Calculated properties

Task: estimate the r2SCAN result for RbCeS$_2$ (rubidium cerium sulfide) [R$\bar{3}$m].
Answer: unit-cell volume (hexagonal axes) 361.8 Å³ and number of atoms in the cell 12

Task: estimate the PBEsol result for NbTaRuC (niobium tantalum ruthenium carbide) [P$\bar{6}$m2].
Answer: unit-cell volume (8 atoms) 108.2 Å³

Task: estimate the SCAN result for rhombohedral AgTaO$_3$ [R3c].
Answer: unit-cell volume (hexagonal axes, 30 atoms) 360.9 Å³

Q: What does HSE06 give for NbTiRuC (niobium titanium ruthenium carbide) [P$\bar{6}$m2]?
A: The unit-cell volume is 103.7 Å³ and the number of atoms in the cell is 8.

Q: What does EAM (force field) give for WAl [Pm-3m]?
A: The unit-cell volume (Z = 1) is 32.70 Å³ and the volume per atom is 16.35 Å³.

Task: estimate the HSE06 result for Cs$_2$PtF$_6$ (cesium platinum fluoride) [P$\bar{3}$m1].
Answer: unit-cell volume 175.7 Å³ and number of atoms in the cell 9

Task: estimate the PBE+D3(BJ) result for romarchite (SnO).
Answer: unit-cell volume (Z = 2) 69.94 Å³ and volume per atom 17.48 Å³

Task: estimate the r2SCAN+rVV10 result for AlSiS [R$\bar{3}$m].
Answer: unit-cell volume (hexagonal axes) 384.4 Å³ and number of atoms in the cell 18

Q: What does PBEsol give for Li$_2$TaNbO$_6$ (lithium tantalum niobium oxide) [R3]?
A: The unit-cell volume (hexagonal axes) is 315.3 Å³ and the number of atoms in the cell is 30.

Task: estimate the PBEsol result for Ba$_3$SrBi$_2$In$_2$S$_{10}$ [Cm].
Answer: unit-cell volume 933.9 Å³ and number of formula units Z 2

Task: estimate the MACE-MPA-0 (machine-learned potential) result for the Nb-W compound Nb$_4$W [I4/m].
Answer: unit-cell volume (Z = 2) 177.7 Å³

Q: What does r2SCAN+rVV10 give for BaAu$_2$Sb$_2$ (barium gold antimonide) [P2$_1$/m]?
A: The unit-cell volume is 262.7 Å³ and the number of atoms in the cell is 10.